K3ZnF6 (No. 2) / r2SCAN / net moment per formula unit 1.0 μB
ilmenite-type CuVO3 (No. 148) / r²SCAN+rVV10 / net moment per formula unit 0.00 μB